We ran DFT-r2SCAN on Pb2(PO4)I [P21/c] and found that its electron band mass is 0.56 mₑ. When V3Ca5O13 [P6_3/m, hexagonal] is calculated with DFT-HSE06, the net spin moment is 0.00 μB per atom. When RbCd(CO3)F [P-6m2] is calculated with DFT-r2SCAN, the minimum C–O interatomic distance is 1.28 Å, the minimum Cd–F interatomic distance is 2.28 Å and the minimum Rb–O interatomic distance is 2.82 Å. When Pu3ScCs2O12 [R-3m, rhombohedral] is calculated with DFT-r2SCAN, the electron band mass is 6.60 mₑ.